Computed values

formula & space group & method & result \\
\hline
CoSc2SnO6 & R3 & r2SCAN+U shifted to the HSE06 gap & RI at 589 nm (polarization ⊥ c) 2.08; n (E ∥ c, λ = 589 nm) 2.03 \\
Ca3SnI2 & Immm & r2SCAN+rVV10 shifted to the HSE06 gap & n (E ∥ a, λ = 589 nm) 2.67; refractive index nb at 589 nm 3.39; n (E ∥ c, λ = 589 nm) 3.68 \\
Li2Ni3RhO8 & C2/m & r2SCAN+U shifted to the HSE06 gap & 589 nm refractive index for polarization 13° off the c-axis 1.53; refractive index nb at 589 nm 3.06; 589 nm refractive index along an indicatrix axis inclined at 48° to a 3.53 \\
Rb2Hf6O13 & C2/m & r2SCAN shifted to the HSE06 gap & refractive index nb at 589 nm 1.86; 589 nm refractive index along an indicatrix axis inclined at 3° to a 1.88; refractive index at 589 nm for light polarized nearly perpendicular to the ab plane 1.93 \\
Tl2HfTe3O12 & R-3m & r2SCAN shifted to the HSE06 gap & RI at 589 nm (polarization ⊥ c) 1.98; n (E ∥ c, λ = 589 nm) 2.02 \\
2H-LiNbSe2 & - & r2SCAN shifted to the HSE06 gap & RI at 589 nm (polarization ⊥ c) 5.45; n (E ∥ c, λ = 589 nm) 3.51 \\
YAg2ScO4 & P-3m1 & r2SCAN shifted to the HSE06 gap & RI at 589 nm (polarization ⊥ c) 2.25; n (E ∥ c, λ = 589 nm) 2.14 \\
Mg9Si5 & R-3c & r2SCAN shifted to the HSE06 gap & RI at 589 nm (polarization ⊥ c) 5.36; n (E ∥ c, λ = 589 nm) 6.47 \\
Cu5O2(PO4)2 & P-1 & r2SCAN shifted to the HSE06 gap & 589 nm refractive index along an indicatrix axis inclined at 34° to a 1.89; 589 nm refractive index for polarization 38° off the c-axis 2.00; index of refraction at 589 nm along a principal axis tilted 46° from b 2.13 \\
Na3CePu2Se6 & C2/m & r2SCAN+rVV10 shifted to the HSE06 gap & refractive index at 589 nm for light polarized nearly perpendicular to the ab plane 2.20; refractive index nb at 589 nm 2.42; 589 nm refractive index along an indicatrix axis inclined at 4° to a 2.43 \\
LaTiS3 & Pnma & r2SCAN shifted to the HSE06 gap & n (E ∥ a, λ = 589 nm) 3.71; refractive index nb at 589 nm 1.98; n (E ∥ c, λ = 589 nm) 3.44 \\
AgCu3Cl4 & I-42m & r2SCAN shifted to the HSE06 gap & RI at 589 nm (polarization ⊥ c) 2.13; n (E ∥ c, λ = 589 nm) 2.12 \\
Pt2Se3S & P-3m1 & r2SCAN+rVV10 shifted to the HSE06 gap & RI at 589 nm (polarization ⊥ c) 5.13; n (E ∥ c, λ = 589 nm) 3.07 \\
La2InN3 & C2/c & r2SCAN shifted to the HSE06 gap & 589 nm refractive index for polarization 43° off the c-axis 2.79; 589 nm refractive index along an indicatrix axis inclined at 47° to a 2.87; refractive index nb at 589 nm 3.08 \\
SrAgCuSe2 & C2/m & r2SCAN shifted to the HSE06 gap & 589 nm refractive index along an indicatrix axis inclined at 11° to a 2.87; refractive index nb at 589 nm 3.09; 589 nm refractive index for polarization 40° off the c-axis 3.08 \\
Y2MgMnO6 & P21/c & r2SCAN+U shifted to the HSE06 gap & 589 nm refractive index for polarization 18° off the c-axis 2.14; 589 nm refractive index along an indicatrix axis inclined at 17° to a 2.18; refractive index nb at 589 nm 2.18 \\
LaRhTeO6 & P-31c & r2SCAN shifted to the HSE06 gap & RI at 589 nm (polarization ⊥ c) 2.14; n (E ∥ c, λ = 589 nm) 2.01 \\
Bi2MnS4 & C2/m & r2SCAN shifted to the HSE06 gap & RI (λ = 589 nm, ⊥ ab plane) 3.44; 589 nm refractive index along an indicatrix axis inclined at 4° to a 3.60; index of refraction at 589 nm along a principal axis tilted 4° from b 3.70 \\
CsDyGeI6 & P312 & r2SCAN+rVV10 shifted to the HSE06 gap & RI at 589 nm (polarization ⊥ c) 2.21; n (E ∥ c, λ = 589 nm) 2.12 \\
C8H4KNO2 & P21/c & r2SCAN+rVV10 shifted to the HSE06 gap & 589 nm refractive index along an indicatrix axis inclined at 22° to a 1.58; refractive index nb at 589 nm 1.93; 589 nm refractive index for polarization 38° off the c-axis 2.06 \\
C12H12N4O8P2Zn2 & P21/c & r2SCAN+rVV10 shifted to the HSE06 gap & 589 nm refractive index along an indicatrix axis inclined at 45° to a 1.62; refractive index nb at 589 nm 1.82; 589 nm refractive index for polarization 17° off the c-axis 1.96 \\
K2MoO2S2 & C2/c & r2SCAN+rVV10 shifted to the HSE06 gap & 589 nm index of refraction with vibration direction approximately normal to (100) 1.98; refractive index nb at 589 nm 2.19; 589 nm refractive index for polarization 5° off the c-axis 2.50 \\
Rb2VCl3F & Immm & r2SCAN+U+rVV10 shifted to the HSE06 gap & n (E ∥ a, λ = 589 nm) 1.62; refractive index nb at 589 nm 1.68; n (E ∥ c, λ = 589 nm) 1.68 \\
K3GaBi2 & Ibam & r2SCAN+rVV10 shifted to the HSE06 gap & n (E ∥ a, λ = 589 nm) 3.38; refractive index nb at 589 nm 2.80; n (E ∥ c, λ = 589 nm) 3.74 \\
Pb7Bi4Se13 & C2/m & r2SCAN shifted to the HSE06 gap with spin–orbit coupling & refractive index nb at 589 nm 5.00; 589 nm refractive index for polarization 32° off the c-axis 4.77; 589 nm refractive index along an indicatrix axis inclined at 25° to a 5.08 \\
C5H6Cl2HgI2N2 & P-1 & r2SCAN+rVV10 shifted to the HSE06 gap & 589 nm index of refraction with vibration direction approximately normal to (100) 1.79; 589 nm refractive index for polarization 52° off the c-axis 2.01; index of refraction at 589 nm along a principal axis tilted 30° from b 2.06 \\
FrFeS2 & C2/c & r2SCAN+rVV10 shifted to the HSE06 gap & refractive index nb at 589 nm 2.21; refractive index n at 589 nm for polarisation normal to (100) 2.24; n (E ∥ c, λ = 589 nm) 2.59 \\
BiGeF5 & P1 & r2SCAN shifted to the HSE06 gap with spin–orbit coupling & 589 nm refractive index along an indicatrix axis inclined at 20° to a 1.77; 589 nm refractive index for polarization 38° off the c-axis 1.78; index of refraction at 589 nm along a principal axis tilted 20° from b 1.80 \\
Na3Li3ZnF8 & R-3m & r2SCAN shifted to the HSE06 gap & RI at 589 nm (polarization ⊥ c) 1.38; n (E ∥ c, λ = 589 nm) 1.37 \\
NaPuMo2O8 & I-4 & r2SCAN shifted to the HSE06 gap & RI at 589 nm (polarization ⊥ c) 2.30; n (E ∥ c, λ = 589 nm) 2.23 \\
Ca2Bi2O7 & Imma & r2SCAN shifted to the HSE06 gap & n (E ∥ a, λ = 589 nm) 2.38; refractive index nb at 589 nm 2.31; n (E ∥ c, λ = 589 nm) 2.30 \\
TlSrSbI6 & P312 & r2SCAN shifted to the HSE06 gap with spin–orbit coupling & RI at 589 nm (polarization ⊥ c) 2.69; n (E ∥ c, λ = 589 nm) 2.70 \\